RuGaF6 in R-3, #148 by HSE06 hybrid DFT → Hill-averaged shear modulus G_H 37.99 GPa, polycrystalline Young's modulus (Hill) 86.00 GPa, elastic stiffness constant C11 79.54 GPa, elastic stiffness constant C12 -9.88 GPa, elastic stiffness constant C13 35.72 GPa, elastic stiffness constant C33 105.0 GPa
CaTi2Cu3 in P4/mmm, #123 by SevenNet-0 (machine-learned potential) → Hill-averaged shear modulus G_H 19.74 GPa, polycrystalline Young's modulus (Hill) 54.89 GPa, elastic stiffness constant C11 100.1 GPa, elastic stiffness constant C12 73.28 GPa, elastic stiffness constant C13 71.77 GPa, elastic stiffness constant C33 123.7 GPa
Al3GaS6 in Cm, #8 by DFT (PBEsol) → Hill-averaged shear modulus G_H 18.71 GPa, polycrystalline Young's modulus (Hill) 46.68 GPa, highest Gamma-point phonon wavenumber of the calculated cell 523.1 cm^-1, formation energy referenced to the I41md phases of Ga2S3 and Al2S3 1.489 meV per atom, ν (Hill average) 0.247, longitudinal wave speed c_L in a polycrystal 4.820 km/s
LaPtNi3Pd in Imma, #74 by MACE-MPA-0 (machine-learned potential) → Hill-averaged shear modulus G_H 55.55 GPa, polycrystalline Young's modulus (Hill) 146.3 GPa, highest Gamma-point phonon wavenumber of the calculated cell 273.1 cm^-1, ν (Hill average) 0.317, longitudinal wave speed c_L in a polycrystal 4.451 km/s, speed of sound (shear waves, polycrystal) 2.304 km/s